formula, space group, system, theory, remark, result
triclinic TaScCa2O6, P-1, -, r²SCAN, without LO-TO splitting, highest optical phonon frequency at Γ 835 1/cm
monoclinic OsTl2Cl4F2, C2/m, -, r2SCAN+rVV10, -, magnetic moment 0.00 Bohr magnetons per atom
Mo4TiS8Se2, -, "neutral point defect Se_Mo (site 3 of 4) in a sheet, 30-atom supercell, referenced to the pure elements", r²SCAN, -, defect formation enthalpy ΔHf 6.19 eV
orthorhombic Sc3Sb2Te, Immm, -, "Eliashberg theory (on r2SCAN's linear response, with PBEsol's spin-orbit correction)", -, "linear specific heat coefficient γel (r2SCAN, incl. any SOC correction) 6.37 mJ/(mol K²); Tc (anisotropic Eliashberg, r2SCAN, any SOC correction included) 0.0 K; electron-phonon mass enhancement parameter λ 0.20; isotropic Eliashberg Tc 0.0 K; λ × mean-squared phonon energy from r2SCAN (SOC correction included, if any) 83 meV²; logarithmic moment ω_log of the Eliashberg spectral function at the r2SCAN level, after any spin-orbit correction 18.0 meV"